Computed values

* HfZrO$_{4}$ [Pc], Ga–Mg defect pair (Ga$_\text{Hf}$–Mg$_\text{Hf}$), ordered alloy phase: HSE06 (remark: the host may rearrange around Ga_Hf–Mg_Hf(-1); the host may rearrange around Mg_Hf(0)) binding energy (positive if they attract) (Ga_Hf(-1) + Mg_Hf(0) → Ga_Hf–Mg_Hf(-1)) 0.66 eV
* tungstenite (WS$_{2}$) [P6$_{3}$/mmc], O–Re defect pair (O$_\text{S}$–Re$_\text{W}$): HSE06 (remark: the donor level of Re_W is probably too deep) binding energy (positive if they attract) (Fermi level at the valence band's top) -0.25 eV, binding energy (positive if they attract) (Fermi level at mid-gap) -0.25 eV, binding energy (positive if they attract) (Fermi level at the conduction band's bottom) -0.19 eV, binding energy (positive if they attract) (between neutral defects) -0.16 eV
* zinc-blende SiGe, C–O defect pair (C$_\text{Si}$–O$_\text{i}$), ordered alloy phase: HSE06 (remark: C_Si–O_i(0) can rearrange into a lower defect; C_Si(0) can rearrange into a lower defect) binding energy (positive if they attract) (C_Si(0) + O_i(0) → C_Si–O_i(0)) 0.46 eV
* monoclinic InGaZnO$_{4}$ [P2/m], Zn–vacancy defect pair (Zn$_\text{Ga}$–V$_\text{In}$), ordered alloy phase: HSE06 (remark: Zn_Ga–v_In(-4) can rearrange into a lower defect; Zn_Ga–v_In(-4) may not be converged; Zn_Ga–v_In can rearrange into a lower defect) binding energy (positive if they attract) (Zn_Ga(-1) + v_In(-3) → Zn_Ga–v_In(-4)) -0.96 eV
* α-Al$_{2}$O$_{3}$ [R$\bar{3}$c], Ge–N defect pair (Ge$_\text{Al}$–N$_\text{O}$): PBE0 binding energy (positive if they attract) (Ge_Al(+1) + N_O(+1) → Ge_Al–N_O(+2)) -0.06 eV, binding energy (positive if they attract) (Ge_Al(+1) + N_O(0) → Ge_Al–N_O(+1)) 0.40 eV, binding energy (positive if they attract) (Ge_Al(+1) + N_O(-1) → Ge_Al–N_O(0)) 1.37 eV, binding energy (positive if they attract) (Ge_Al(-1) + N_O(-1) → Ge_Al–N_O(-2)) -0.27 eV
* β-Si3N4 [P63/m], C on Si's site next to Ge on Si's site: PBE0 binding energy (positive if they attract) (C_Si(+1) + Ge_Si(0) → C_Si–Ge_Si(+1)) 0.27 eV, binding energy (positive if they attract) (C_Si(0) + Ge_Si(0) → C_Si–Ge_Si(0)) 0.15 eV, binding energy (positive if they attract) (C_Si(-1) + Ge_Si(0) → C_Si–Ge_Si(-1)) 0.34 eV, binding energy (positive if they attract) (C_Si(-2) + Ge_Si(0) → C_Si–Ge_Si(-2)) 0.36 eV
* monoclinic ZrO$_{2}$ [P2$_{1}$/c], Si–Sr defect pair (Si$_\text{Zr}$–Sr$_\text{Zr}$): HSE06 (remark: the host may rearrange around Si_Zr–Sr_Zr(0); the host may rearrange around Sr_Zr(0); a level of Si_Zr–Sr_Zr may be missing) binding energy (positive if they attract) (between neutral defects) 1.49 eV
* rhombohedral LaAlO$_{3}$ [R$\bar{3}$c], Ca–Si defect pair (Ca$_\text{La}$–Si$_\text{Al}$): r2SCAN binding energy (positive if they attract) (Ca_La(-1) + Si_Al(+1) → Ca_La–Si_Al(0)) 0.16 eV